r2SCAN run on SnVRh₂(101) surface in #139, outermost layer V, subsurface Rh and, on the other side, outermost layer Rh, subsurface Sn finished: mean surface energy γ = 1.96 J/m², average of the principal surface stresses (mean of both faces, tension positive) = 0.0 N/m
r2SCAN run on AgCa₂Si₃(001) surface in #69, outermost layer 2 Ca, subsurface AgSi and, on the other side, outermost layer AgSi, subsurface 2 Si finished: mean surface energy γ = 1.26 J/m², average of the principal surface stresses (mean of both faces, tension positive) = 0.6 N/m
r²SCAN+U run on Ti₄Ba₃O₉(100) surface in #5, outermost layer BaO, subsurface O and, on the other side, outermost layer O, subsurface Ba (remark: The ionisation energy lies outside the usual range, so it may be wrong) finished: mean surface energy γ = 0.77 J/m², height of occupied surface states above the valence-band maximum (VBM) = 0.21 eV, average of the principal surface stresses (mean of both faces, tension positive) = 1.3 N/m
r2SCAN run on MnFeCo2 in P4/mmm, (100) surface, ending in MnFe over 2 Co and, on the other side, ending in 2 Co over MnFe finished: mean surface energy γ = 2.53 J/m², average of the principal surface stresses (mean of both faces, tension positive) = 1.4 N/m
r²SCAN+rVV10 run on Sc₂SrSe₄(101) surface in #62, outermost layer Se, subsurface ScSe, Se and Se and, on the other side, outermost layer Se, subsurface ScSe finished: mean surface energy γ = 0.81 J/m², average of the principal surface stresses (mean of both faces, tension positive) = 0.6 N/m
r2SCAN run on Pt₄Si(001) surface in #129, outermost layer 2 Pt, subsurface Si and, on the other side, outermost layer 2 Pt, subsurface 2 Pt and Si finished: mean surface energy γ = 1.92 J/m², average of the principal surface stresses (mean of both faces, tension positive) = 3.6 N/m
r2SCAN run on Rh₅LaSi₂(011) surface in #71, outermost layer La, subsurface Rh and, on the other side, outermost layer Rh, subsurface Si finished: mean surface energy γ = 2.06 J/m², average of the principal surface stresses (mean of both faces, tension positive) = 2.0 N/m
r2SCAN run on Sn₆Fe₆Sc(0001) surface in #191, outermost layer 2 Sn, subsurface Sn and, on the other side, outermost layer Sn, subsurface 3 Fe finished: mean surface energy γ = 1.00 J/m², average of the principal surface stresses (mean of both faces, tension positive) = 2.6 N/m